Computed values

[r2SCAN+rVV10] tetragonal AgZnBSe3 in I-42d, no. 122: total magnetic moment = 0.00 μB per formula unit
[r²SCAN] cubic Ag3Ge5As6 in I-43m, no. 217: total magnetic moment = 0.00 μB per formula unit